r2SCAN+rVV10 run on InTe (space group R-3m), at 300 K finished: frequency below which heat is carried (50%) = 31 cm-1, frequency below which heat is carried (90%) = 58 cm-1
r2SCAN meta-GGA run on Cu₂SnSeS₂ (space group Cmc2₁, no. 36), T = 300 K finished: frequency below which heat is carried (50%) = 31 cm-1, frequency below which heat is carried (90%) = 58 cm-1
r2SCAN meta-GGA run on ZrTeO₅ (space group C2/c, no. 15), T = 300 K finished: frequency below which heat is carried (50%) = 93 cm-1, frequency below which heat is carried (90%) = 204 cm-1
r2SCAN meta-GGA run on YP₅O₁₄ (space group C2/c, no. 15), T = 300 K finished: frequency below which heat is carried (50%) = 39 cm-1, frequency below which heat is carried (90%) = 205 cm-1
r2SCAN meta-GGA run on GeRuS (space group Pmn2₁, no. 31), T = 300 K finished: frequency below which heat is carried (50%) = 75 cm-1, frequency below which heat is carried (90%) = 122 cm-1
r2SCAN+rVV10 run on BaY2S4 (space group Pnma), at 300 K finished: frequency below which heat is carried (50%) = 48 cm-1, frequency below which heat is carried (90%) = 123 cm-1
r2SCAN meta-GGA run on YSi₃N₅ (space group P2₁2₁2₁, no. 19), T = 300 K finished: frequency below which heat is carried (50%) = 70 cm-1, frequency below which heat is carried (90%) = 390 cm-1
r2SCAN meta-GGA run on AgMgCr₄Se₈ (space group F-43m, no. 216), T = 300 K finished: frequency below which heat is carried (50%) = 32 cm-1, frequency below which heat is carried (90%) = 86 cm-1